First-principles data

| Compound | Space group | Functional | Remark | Result | observed |
|---|---|---|---|---|---|
| Cs2GeO3 | P63 | r2SCAN meta-GGA | - | crystallographic density D$_{x}$ 4.22 g/cm3; atomization energy per atom 4.17 eV atom⁻¹ | - |
| amorphous Sb-Se-Ge-Te (26 at.% Se, 24 at.% Ge and 7 at.% Te, balance Sb) | - | r2SCAN+rVV10 | a learned potential made the glass | dens. 5.547 g/cm3; Young's modulus 31.048 GPa; mean coordination number (MCN) 3.010; average distance between bonded atoms 2.687 Å; formation energy per atom -0.007 eV atom⁻¹ | - |
| amorphous tantalum silicon oxide (Ta$_{0.72}$Si$_{0.28}$O$_{2.36}$) | - | r2SCAN+rVV10 | a learned potential made the glass | dens. 5.972 g/cm3; Young's modulus 79.695 GPa; mean cationic coordination number ⟨CN⟩ 5.104; average distance between bonded atoms 1.871 Å; formation energy per atom -2.994 eV atom⁻¹ | - |
| cubic AgF$_{6}$InV | F$\bar{4}$3m | r2SCAN meta-GGA | - | crystallographic density D$_{x}$ 4.187 g/cm3; ⟨d$_{NN}$⟩ 2.045 Å; unit-cell parameter a 8.504 Å; average In-site bond length (12 nearest neighbors) 3.019 Å | - |
| hexagonal AsBaLi | P$\bar{6}$m2 | r2SCAN meta-GGA | - | crystallographic density D$_{x}$ 4.46 g/cm3; energy above the convex hull of competing phases 44 meV/atom; atomization energy per atom 3.30 eV atom⁻¹ | - |
| AgAlO2 | R3m | DFT (PBEsol) | - | crystallographic density D$_{x}$ 5.625 g/cm3; ⟨d$_{NN}$⟩ 1.873 Å; unit-cell parameter a 3.049 Å; lattice constant c 18.36 Å; average Ag-site bond length (4 nearest neighbors) 2.303 Å | - |
| amorphous hafnium titanium silicon lanthanum oxide (Hf$_{0.51}$Ti$_{0.28}$Si$_{0.14}$La$_{0.07}$O$_{1.965}$) | - | r2SCAN+rVV10 | a learned potential made the glass | dens. 6.737 g/cm3; Young's modulus 119.911 GPa; mean cationic coordination number ⟨CN⟩ 5.905; average distance between bonded atoms 2.049 Å; formation energy per atom -3.501 eV atom⁻¹ | - |
| amorphous Ta84Hf16 oxide | - | r2SCAN+rVV10 | a learned potential made the glass | dens. 7.834 g/cm3; Young's modulus 106.773 GPa; mean cationic coordination number ⟨CN⟩ 5.785; average distance between bonded atoms 1.987 Å; formation energy per atom -3.121 eV atom⁻¹ | - |
| tetragonal Al$_{4}$CoIr$_{2}$Ni | P4mm | r2SCAN meta-GGA | - | crystallographic density D$_{x}$ 10.07 g/cm3; ⟨d$_{NN}$⟩ 2.517 Å; unit-cell parameter a 2.937 Å; lattice constant c 11.65 Å; average Ir-site bond length (14 nearest neighbors) 2.741 Å | - |
| amorphous Ni-W-B (20 at.% W and 17 at.% B, balance Ni) | - | r2SCAN meta-GGA | a learned potential made the glass | mass density ρ$_{m}$ 11.6 g/cm3 | - |
| trigonal Se$_{7}$Sn$_{3}$ | P$\bar{3}$m1 | r2SCAN+rVV10 | - | crystallographic density D$_{x}$ 5.78 g/cm3; energy above the convex hull of competing phases 21 meV/atom; atomization energy per atom 3.31 eV atom⁻¹ | - |
| rhombohedral BeLiN | R3m | vdW-DF3-opt2 | - | crystallographic density D$_{x}$ 2.04 g/cm3; energy above the convex hull of competing phases 31 meV/atom | - |
| monoclinic AuCsKPb$_{3}$RbSn | P2$_{1}$/m | r2SCAN+rVV10 | - | crystallographic density D$_{x}$ 6.35 g/cm3; energy above the convex hull of competing phases -4 meV/atom; atomization energy per atom 2.75 eV atom⁻¹ | - |
| C11H24Cl6Al2Te2 | P-1 | HSE06+D3 | - | crystallographic density D$_{x}$ 1.872 g/cm3; ⟨d$_{NN}$⟩ 1.340 Å; unit-cell parameter a 6.574 Å; b 12.79 Å; lattice constant c 14.43 Å; average Al-site bond length (3 nearest neighbors) 2.124 Å | - |
| Mg4IrGe | C2/c | r2SCAN meta-GGA | - | crystallographic density D$_{x}$ 4.87 g/cm3 | - |
| amorphous Zr61Nb39 oxide | - | r2SCAN+rVV10 | a learned potential made the glass | mass density ρ$_{m}$ 5.20 g/cm3 | - |
| tetragonal AuCo$_{2}$Fe$_{2}$Ga$_{2}$Ni | P$\bar{4}$m2 | DFT (PBEsol) | - | crystallographic density D$_{x}$ 10.64 g/cm3; ⟨d$_{NN}$⟩ 2.515 Å; unit-cell parameter a 3.733 Å; lattice constant c 6.991 Å; average Au-site bond length (12 nearest neighbors) 2.643 Å | - |
| chalcopyrite As$_{2}$CdSi | - | r2SCAN meta-GGA | - | crystallographic density D$_{x}$ 5.04 g/cm3; energy above the convex hull of competing phases -48 meV/atom; atomization energy per atom 3.07 eV atom⁻¹ | density = 5.12 g/cm³ (chalcopyrite, 298 K, X-ray) |
| hexagonal SbSc$_{2}$Te | P6$_{3}$/mmc | r2SCAN meta-GGA | - | crystallographic density D$_{x}$ 5.51 g/cm3; energy above the convex hull of competing phases -13 meV/atom; atomization energy per atom 4.49 eV atom⁻¹; N(E$_{F}$) 0.63 per eV per atom | - |
| amorphous HZO (Zr:Hf = 83:17) | - | r2SCAN+rVV10 | a learned potential made the glass | mass density ρ$_{m}$ 6.09 g/cm3 | - |
| orthorhombic Al$_{2}$CoLaPt$_{2}$ | Cccm | DFT (PBEsol) | - | crystallographic density D$_{x}$ 10.50 g/cm3; ⟨d$_{NN}$⟩ 2.604 Å; unit-cell parameter a 5.451 Å; b 9.607 Å; lattice constant c 7.753 Å; Pt–neighbour distance averaged over the 8 closest atoms 2.635 Å | - |
| tetragonal Ag$_{2}$F$_{5}$H$_{4}$I$_{4}$Rb$_{3}$ | P$\bar{4}$2m | r2SCAN meta-GGA | - | crystallographic density D$_{x}$ 4.03 g/cm3; energy above the convex hull of competing phases 4 meV/atom; atomization energy per atom 3.05 eV atom⁻¹ | - |
| monoclinic FeV$_{10}$ | C2/m | r2SCAN meta-GGA | - | crystallographic density D$_{x}$ 6.55 g/cm3 | - |
| Y2SeS2 | P-3m1 | r2SCAN meta-GGA | - | crystallographic density D$_{x}$ 4.33 g/cm3; energy above the convex hull of competing phases 74 meV/atom; atomization energy per atom 5.60 eV atom⁻¹ | - |
| amorphous SiYAlON (17.7 at.% Si, 12.3 at.% Y, 11.1 at.% Al, 35.3 at.% O and 23.5 at.% N) | - | a learned potential | - | dens. 3.694 g/cm3; number density n 79.761 atoms/nm³; mean cationic coordination number 4.821 | - |
| tetragonal Hf$_{3}$Si$_{2}$ | P4/mbm | r2SCAN+rVV10 | - | crystallographic density D$_{x}$ 11.04 g/cm3; energy above the convex hull of competing phases -22 meV/atom; atomization energy per atom 6.80 eV atom⁻¹; N(E$_{F}$) 0.64 per eV per atom | density = 10.92 g/cm³ (U3Si2 type) |
| amorphous Ni-Si-Mo (23 at.% Si and 21 at.% Mo, balance Ni) | - | r2SCAN meta-GGA | a learned potential made the glass | mass density ρ$_{m}$ 8.27 g/cm3 | - |
| monoclinic O$_{6}$Si$_{2}$Ti | C2 | r2SCAN meta-GGA | - | crystallographic density D$_{x}$ 2.58 g/cm3; energy above the convex hull of competing phases 53 meV/atom; atomization energy per atom 6.52 eV atom⁻¹ | - |
| Y2PtP2S | C2/m | r2SCAN+rVV10 | - | crystallographic density D$_{x}$ 5.55 g/cm3; energy above the convex hull of competing phases 251 meV/atom; atomization energy per atom 5.65 eV atom⁻¹; N(E$_{F}$) 0.20 per eV per atom | - |
| Al4GeO8 | C2/m | r2SCAN meta-GGA | - | crystallographic density D$_{x}$ 3.99 g/cm3; energy above the convex hull of competing phases 13 meV/atom; atomization energy per atom 6.10 eV atom⁻¹ | Al4GeO8 (phase not stated): density = 3.63 g/cm³ |
| Sc6V6C2NH | Ima2 | r2SCAN meta-GGA | - | crystallographic density D$_{x}$ 4.08 g/cm3; energy above the convex hull of competing phases 365 meV/atom; atomization energy per atom 4.86 eV atom⁻¹; N(E$_{F}$) 0.39 per eV per atom | - |
| orthorhombic C$_{4}$CrMnY$_{2}$ | Pmm2 | r2SCAN meta-GGA | - | crystallographic density D$_{x}$ 5.38 g/cm3; atomization energy per atom 5.98 eV atom⁻¹; N(E$_{F}$) 0.296 per eV per atom | - |